Computed values

NbP [No. 109] by MACE-MPA-0 (machine-learned potential) -> cell volume (8 atoms) 124.3 Å³, volume per atom 15.54 Å³
Ru by HSE -> cell volume (2 atoms) 26.38 Å³